r²SCAN predicts that ZrHfCa₂O₆ in P2₁/c (at 600 K) has a frequency at 50% cumulative lattice thermal conductivity of 64 cm^-1 and a frequency at 90% cumulative lattice thermal conductivity of 299 cm^-1.
r²SCAN gives TmPtSb in F-43m (at 300 K) a lattice contribution to the thermal conductivity of 7.2 W/(m K), an isotopically pure lattice thermal conductivity of 7.3 W/(m K), a polycrystalline lattice thermal conductivity (100 nm grain size) of 4.8 W/(m K), a thermal diffusivity of the lattice of 4.1 mm²/s, a C_V per unit volume of 1.75 MJ/(m³ K) and a heat-capacity-weighted anharmonic linewidth (% of frequency) of 0.74.
HSE06 predicts that Co₂MoTi₃Si₂Ge in Amm2 has a mean density of states in a window of roughly ±0.4 eV centred on E_F of 0.376 states/eV per atom.
r²SCAN gives ZnCu₆ in R3̄ a cell volume per atom of 11.7 A^3/atom.
HSE06 gives Hf₂SrBaO₆ in Imm2 (remark: doubtful: two programs disagree under PBEsol) a lowest optical phonon frequency at Γ (imaginary shown as negative) of 27.27 cm^-1.
HSE06+BSE gives BaB₂HfO₆ in R3̄c a binding energy E_b of the lowest-energy direct exciton of 0.904 eV and a refractive index at λ = 589 nm from the Bethe–Salpeter equation of 1.835.
PBEsol gives Au₂Ta in P6/mmm a bulk modulus K of 216 GPa.
r²SCAN + SOC gives holes in Bi2Te2Se in P21/m (remark: The undoped crystal's own electrons and holes change the coefficient by 10 μV/K or more up to 10¹⁹ per cm³ at 300 K, up to 10²⁰ at 600 K and up to 10²¹ at 900 K, and the second set's often at heavier doping and lower temperature too. Those values, of which some even have their sign reversed, hang on the gap, and on giving electrons and holes the same relaxation time. r2SCAN usually makes a gap too narrow. HSE06 gives these bands a gap of 0.17 eV) a thermopower at 300 K for a doping level of 1e+18 cm⁻³ of -91 uV/K, a thermopower at 300 K for a doping level of 1e+19 cm⁻³ of 163 uV/K, a thermopower at 300 K for a doping level of 1e+20 cm⁻³ of 216 uV/K and a thermopower at 300 K for a doping level of 1e+21 cm⁻³ of 50 uV/K.
r²SCAN gives ordered MgSe₀.₅S₀.₅ in R3̄m a density of 3.48 g cm⁻³, a decomposition energy (negative if stable) of 19 meV atom⁻¹ and a cohesive energy per atom of 3.78 eV/atom.
r²SCAN gives SrBa₃Te₂O₉ in P3̄m1 a theoretical E_g^SOC of 0.00 eV.
r²SCAN gives Ba3CaNi in Pm-3m a bulk modulus K of 16 GPa.
PET-MAD-S 1.6 (machine-learned potential) predicts that Ta₂Ti in I4/mmm has a cell volume per atom of 17.8 A^3/atom.
r²SCAN + SOC gives holes in Pd₂CaSr₇O₁₂ in R32 a thermopower at 300 K for a doping level of 1e+18 cm⁻³ of 583 uV/K, a thermopower at 300 K for a doping level of 1e+19 cm⁻³ of 386 uV/K, a thermopower at 300 K for a doping level of 1e+20 cm⁻³ of 204 uV/K and a thermopower at 300 K for a doping level of 1e+21 cm⁻³ of 94 uV/K.
r²SCAN gives Zr(C₂O₄)(OH)₂ in C2/c an E_hull of 15 meV atom⁻¹, a cohesive energy per atom of 5.72 eV/atom and a density of 3.16 g cm⁻³.
r²SCAN+rVV10 predicts that Sc₂Rb₃Cl₉ in R3̄c has an average partial charge on rubidium by Bader partitioning of 0.89 e, an average partial charge on scandium by Bader partitioning of 1.99 e and an average partial charge on chlorine by Bader partitioning of -0.74 e.
PBEsol gives Ga3VO7 in R3m (-1% biaxial strain in the (11-20) plane) a lowest optical phonon frequency at Γ (imaginary shown as negative) of 25.74 cm^-1, an orientationally averaged electronic relative permittivity ε_r,∞ of 4.203 and a static refractive index n(0) averaged over directions of 2.050.